First-principles data

When C₁₉H₁₆FN₃O in P-1, #2 is calculated with r2SCAN+rVV10, the CBM effective mass is 13.00 m₀.

When Sr₂ZnN₂ (110) (I4/mmm) on TlI (010) (Cmcm) is calculated with r2SCAN+rVV10, the ideal work of separation (W_sep) is 0.646 J m⁻², the smallest cross-interface atomic separation is 2.54 Å and the interfacial dipole is -0.874 eV.

We ran r2SCAN meta-GGA on Bi₂Ti₃Zr₂ in C2/m, #12 and found that its Zr 4d contribution to N(E_F) in states per eV per Zr atom is 0.39, its Ti 3d contribution to N(E_F) in states per eV per Ti atom is 0.67, its Bi 6s contribution to N(E_F) in states per eV per Bi atom is 0.009 and its Bi 6p contribution to N(E_F) in states per eV per Bi atom is 0.077.

We ran r2SCAN meta-GGA on Pd₂Ni₃La in P6/mmm, #191 and found that its ε_1 at 633 nm is -2.8 and its imaginary permittivity ε″ at 633 nm is 22.

We ran r2SCAN meta-GGA on cotunnite-type SrH2 in Pnma and found that its valence-band separation E_v1 − E_v2 is 0.19 eV.

We ran r2SCAN with HSE06 band edges on the F_{Se} defect in BeCdSe₂ in Pna2₁, #33 (site 4a at 0.11 0.15 0.6) and found that its ZPL for capture of a valence-band hole (initial charge state -1) is 1.55 eV, its reorganisation energy λ for hole capture by a centre of charge -1 is 0.50 eV, its average vibrational quantum for hole capture by a center of charge -1 is 26 meV, its Huang–Rhys factor (lower bound) for hole capture in the -1 charge state is 19.2, its classical barrier height E_b for nonradiative h⁺ capture at q = -1 is 0.56 eV and its PL band maximum ħω_max for radiative capture of a VBM hole in charge state -1 is 1.05 eV.

Measurements on VCl2 (P-3m1) find a = 3.601, c = 5.835 Å (CdI2 type). We ran HSEsol on 1T-vanadium(II) chloride and found that its a is 3.539 Å and its c lattice constant is 6.325 Å.

We ran r2SCAN meta-GGA on the (20-1) surface of VAs2 in C2/m (ending in As over As and V) and found that its E_surf is 0.97 J m⁻².

When MnCaSiO4 (glaucochroite, orthorhombic, Pnma) is measured, the density is 3.4 g/cm³. We ran r2SCAN+U on MnCaSiO₄ in Cmcm, #63 and found that its elastic shear modulus is 48.1 GPa, its Young's modulus is 128 GPa, its Poisson's coefficient ν is 0.33, its mass density is 3.58 g/cm^3, its bulk modulus −V(∂P/∂V) is 119 GPa and its universal elastic anisotropy (A_U) is 1.6.

When KCoScF6 in P312 is calculated with r2SCAN+U, the magnetic moment is 0.33 μ_B/atom.

When garnet-type In₂Ca₃Ge₃O₁₂ is calculated with HSE06 hybrid DFT, the theoretical band gap is 4.60 eV.

We ran HSE06 hybrid DFT on the (100) surface plane of AlGa₂CuSr in I-4m2, #119 (10.5 Å film) (remark: doubtful: it includes the strain energy of another functional's geometry) and found that its E_surf is 1.04 J m⁻².

We ran HSE06 hybrid DFT on the (112) surface plane of Ni₂P₂Se₃S₃ in P1, #1 (terminated by S (out of PS) over Se, Ni, P (out of PS) and Se, from the bulk band edges) and found that its valence band maximum below the vacuum level is 6.48 eV.

When Al₂AgSc₂ in C2/m, #12 is calculated with r2SCAN meta-GGA, the Ag-site V_zz is 10.9 ×10²¹ V/m² and the quadrupole asymmetry parameter for silver is 0.09.

We ran r2SCAN+U shifted to the HSE06 gap on Fe₂K₄Fr₂O₅ in C2/m, #12 and found that its static index of refraction (electronic only) is 1.85, its electronic part of the relative permittivity (ε_el) is 3.43, its refractive index at a wavelength of 589 nm is 1.92, its optical birefringence (λ → ∞) is 0.049, its Δn at 589 nm is 0.073 and its Abbe number V_d is 15.

When NpThMgO₆ in P-31c, #163 is calculated with r2SCAN+U, the mean Bader basin volume V_Bader of Mg is 4.7 Å^3, the mean Bader basin volume V_Bader of Th is 18.5 Å^3, the mean Bader basin volume V_Bader of Np is 13.8 Å^3 and the mean Bader basin volume V_Bader of O is 14.9 Å^3.